crystal, space group, case, functional, remark, result
RuRh3, Pmmm, -, BEEF-vdW, -, lowest optical phonon frequency at Γ (imaginary shown as negative) 140.8 cm-1
La4PTeS2, P2/m, -, r²SCAN+rVV10, -, wavelength of the dip in R(λ) 610 nm; dip reflectance 9 %
calcium scandate, Fd-3m, Ca interstitial, r²SCAN with HSE06 band edges, further charges may be stable, unpaired electron count at charge +2 0.00; unpaired electron count at charge +1 1
barium dititanate, Pmmn, -, AM05+U, doubtful, electron band mass 1.48 mₑ
Mg6CrVO8, P4/mmm, -, r²SCAN+U, -, electronic DOS at the Fermi energy 0.066 per eV per atom
sodium lithium phosphide NaLi11P4, P3m1, -, "r²SCAN+rVV10, at 300 K with vibrations", -, "mean atomic volume at T = 300 K (r²SCAN, lattice vibrations included) 15.73 Å³ per atom"
calcium indium phosphide Ca3InP3, Pnma, -, a fit to the RPA's screening (on r²SCAN's bands), -, inverse screening length μ 1.22 Å⁻¹
Cd4CoCu3 intermetallic, P4/mmm, -, r2SCAN, doubtful, elastic constant C44 67.18 GPa; largest normal-mode wavenumber at the simulation cell's Brillouin-zone center 193.4 cm-1; orbital magnetic moment of the most magnetic element 0.087 Bohr magnetons; Voigt-Reuss-Hill Poisson ratio ν_VRH 0.350; longitudinal wave velocity of the polycrystalline aggregate 3.957 km/s; aggregate shear-wave velocity V_S 1.902 km/s
LaClF2, Cmcm, -, r²SCAN + spin-orbit coupling, -, SOC-induced valence-band spin splitting 0.00 meV; VB spin-splitting coefficient α 0.00 eV Å; conduction band spin-splitting energy 0.00 meV; spin-splitting coefficient α_CB 0.00 eV Å
scacchite (manganese(II) chloride), -, -, AM05, it relaxed far from the starting structure, volume per atom 35.4 Å³ per atom
SrAuZn, Pnma, -, r²SCAN+SOC, doubtful: it includes the strain energy of another functional's geometry, heat of formation -0.62 eV atom⁻¹
HfZrS4, C2/m, -, r²SCAN + spin-orbit coupling, -, SOC-induced valence-band spin splitting 0.00 meV; VB spin-splitting coefficient α 0.00 eV Å; conduction band spin-splitting energy 0.00 meV; spin-splitting coefficient α_CB 0.00 eV Å
Mn3NpO6F2, C2/m, -, r²SCAN+U, -, electron effective mass for density of states calculations 3.2 mₑ; conduction band effective density of states N_c at 300 K 1.4e+20 per cm³; spacing of the two lowest conduction bands in the spin channel of the CBM 0.20 eV; spin splitting between the conduction band edges 0.50 eV; hole eff. mass 2.9 mₑ; density-of-states mass m_d* for holes 3.3 mₑ
C22H44N2O4, P-1, -, r²SCAN + spin-orbit coupling, -, SOC-induced valence-band spin splitting 0.00 meV; VB spin-splitting coefficient α 0.00 eV Å; conduction band spin-splitting energy 0.00 meV; spin-splitting coefficient α_CB 0.00 eV Å
Pt2Ag4Au5 intermetallic, C2/m, -, r2SCAN, -, electronic DOS at the Fermi energy 0.33 per eV per atom
Au2Ge2Bi, I4/mmm, -, r2SCAN, -, interband ε_2 at 0.5 eV 96; interband ε_2 at 0.75 eV 80; interband ε_2 at 1 eV 70; interband ε_2 at 1.25 eV 61; interband ε_2 at 1.5 eV 38; interband ε_2 at 2 eV 37